Simulation summary

crystal	space group	case	method	remark	result	experiment
NbPd3Au5	Imm2	-	r2SCAN meta-GGA	-	lattice constant a 3.955 Å; lattice constant b 8.797 Å; lattice constant c 8.596 Å; density 15.51 g/cm³; mean distance to the nearest neighbour 2.783 Å	-
YCu2Si2	I4/mmm	(100) surface, 5.9 Å film	DFT-LDA	-	density of states within about 0.2 eV of the Fermi level 0.548 states/eV per atom	-
BaMgRu2O8	P-3	-	r2SCAN shifted to the HSE06 gap	-	computed onset above band gap 0.05 eV; onset of direct absorption at 10 per μm 2.81 eV; direct absorption at 589 nm 0.00 per μm; efficiency of an ideal solar cell 0.5 μm thick by direct absorption 8.3 %	-
CaTiSb3	Pbcm	-	r2SCAN+rVV10	-	states at the Fermi level 0.60 per eV per atom	-
V3RuRh4	Amm2	-	r2SCAN meta-GGA	-	states at the Fermi level 0.76 per eV per atom	-
Zr3NiIr2Al3	P-62m	-	r2SCAN meta-GGA	-	states at the Fermi level per eV per atom of its element (Zr 4d) 0.47; states at the Fermi level per eV per atom of its element (Ni 3d) 0.29; states at the Fermi level per eV per atom of its element (Ir 5d) 0.39; states at the Fermi level per eV per atom of its element (Al 3p) 0.29	-
Bi3AsS3	P21/m	conduction-band electrons	r2SCAN with spin–orbit coupling	The undoped crystal's own electrons and holes change the coefficient by 10 μV/K or more up to 10¹⁹ per cm³ at 300 K, up to 10¹⁹ at 600 K and up to 10²⁰ at 900 K, and the second set's often at heavier doping and lower temperature too. Those values, of which some even have their sign reversed, hang on the gap, and on giving electrons and holes the same relaxation time. r2SCAN usually makes a gap too narrow. HSE06 gives these bands a gap of 0.05 eV	highest power factor over relaxation time (300 K) 8.6 ×10¹⁰ W/(m K² s); highest power factor over relaxation time (600 K) 27 ×10¹⁰ W/(m K² s); highest power factor over relaxation time (900 K) 47 ×10¹⁰ W/(m K² s)	-
Sr6AlMo3O14	C2	-	r2SCAN+U and HSE06	-	static permittivity 22.2	-
LiCuPdF6	P42nm	-	r2SCAN meta-GGA	-	volume 11.4 Å³/atom	-
ZrBr2	R3m	-	r2SCAN+rVV10	-	energy above hull 0.0 meV/atom; cohesive energy 4.50 eV/atom; density 5.59 g/cm³	ZrBr2 (phase not stated): density = 5 g/cm³
Fe5Ge2	R-3m	double counting: fixed, bands: pbesol, kelvin: 600	PBEsol+DMFT at 600 K with a fixed double counting	-	magnetic ions' share of the states at the poorer edge of the gap by DMFT, taken as 0 if there is no gap or a wide band sets it 0.00 %	-
CaIr4Sn6	I-42m	-	r2SCAN meta-GGA	-	bulk modulus 132 GPa	-
Mg3CoMn6O16	P3m1	-	SevenNet-l3i5 (machine-learned potential)	not the ground state	transverse speed of sound in a polycrystal 3.537 km/s; elastic Debye temperature 535.5 K	-
Tl3Pb2Br8	C2/m	-	r2SCAN+rVV10	-	energy of formation -0.84 eV/atom	-
NiFeO(PO4)	Pnma	-	r2SCAN+U	-	mean Bader basin volume (Ni) 9.2 Å³; mean Bader basin volume (Fe) 7.9 Å³; mean Bader basin volume (P) 2.7 Å³; mean Bader basin volume (O) 13.4 Å³	-
Cs2Na2TiTe4	C222	-	r2SCAN+rVV10	-	hole mass (along b) 0.72 m_e; hole mass (along a) 1.1 m_e; hole mass (along c) 1.2 m_e	-